With SCAN, we obtain for orthorhombic Cu2PtNiSr4P4 (Imm2, #44) (remark: doubtful) an electronic DOS in a window of about ±0.4 eV centered on the Fermi energy of 0.308 states/eV per atom.

Calculations on HfRhIrSn (F-43m) with r2SCAN yield an electron occupation of the 5d subshell per hafnium atom of 2.9, an occupied Hf 5d band center relative to the Fermi level of -3.79 eV, an electron occupation of the 4d subshell per rhodium atom of 8.5, an occupied Rh 4d band center relative to the Fermi level of -3.09 eV, an electron occupation of the 5d subshell per iridium atom of 8.1 and an occupied Ir 5d band center relative to the Fermi level of -3.51 eV.

With r2SCAN, we obtain for monoclinic RuYGe2 (P2_1/m, #11) a reflectance trough wavelength of 410 nm and a reflectance R(λ_dip) of 40 %.

Calculations on orthorhombic SrLi2PH (Cmcm, #63) with r2SCAN yield a ΔEf of -0.87 eV per atom.

Calculations on monoclinic Ir3CuBa2O12 (C2/m, #12) with r2SCAN yield a crystal binding energy relative to isolated atoms of 4.83 eV per atom and a density ρ of 7.62 g/cm3.

Calculations on hole-type charge carriers in monoclinic Sn3O4 (tritin tetroxide) (P2_1/c, #14) with r²SCAN with spin–orbit coupling yield a maximum S²σ/τ at 300 K of 20 ×10¹⁰ W/(m K² s), a maximum S²σ/τ at 600 K of 41 ×10¹⁰ W/(m K² s) and a maximum S²σ/τ at 900 K of 55 ×10¹⁰ W/(m K² s).

With HISS, we obtain for monoclinic Sn4Cu2Pd (C2/m, #12) an electronic DOS in a window of about ±0.2 eV centered on the Fermi energy of 0.268 states/eV per atom.

With r²SCAN+U and HSE06, we obtain for cubic Co2SiO4 (cobalt(II) orthosilicate) (Fd-3m, #227) a static εr of 8.9.

With r2SCAN, we obtain for LaY2Mg6 (P6/mmm) a principal component of the electric field gradient at the lanthanum site of 20.4 ×10²¹ V/m², a quadrupole asymmetry parameter for lanthanum of 0.00, a La quadrupolar coupling constant CQ (absolute value) of 101 MHz, a highest ν_NQR(La) of 21.7 MHz, a principal component of the electric field gradient at the yttrium site of -1.79 ×10²¹ V/m² and a quadrupole asymmetry parameter for yttrium of 0.00.

Calculations on orthorhombic Zn2Ca (Imma, #74) with r2SCAN (remark: metallic, and in good metals electrons carry most of the heat) yield a κel at 300 K from the Wiedemann–Franz relation of 34 W m-1 K-1, a Pugh's ratio B/G of 1.86, a longitudinal wave speed cL of 4.34 km s⁻¹, a vt of 2.43 km s⁻¹, an average sound velocity of 2.70 km s⁻¹, a T_Debye of 293 K and a κ_min of 0.68 W m-1 K-1.

Calculations on PtAu2F6 (P21/c) with HSE06 with spin–orbit coupling yield a Seebeck coefficient α (undoped, direction of maximum σ, T = 900 K) of 333 μV/K, an intrinsic thermopower along the second most conductive direction at 900 K of -850 μV/K and a Seebeck coefficient S of the undoped material at 900 K along the principal axis of lowest conductivity of -460 μV/K.

Calculations on free carriers (electrons) in trigonal Bi2Sr2Ba (P-3m1, #164) with HSE06 with spin–orbit coupling yield a Seebeck coefficient at 900 K and a carrier concentration of 1e+18 cm⁻³ of -588 μV/K, a Seebeck coefficient at 900 K and a carrier concentration of 1e+19 cm⁻³ of -406 μV/K, a Seebeck coefficient at 900 K and a carrier concentration of 1e+20 cm⁻³ of -245 μV/K and a Seebeck coefficient at 900 K and a carrier concentration of 1e+21 cm⁻³ of -108 μV/K.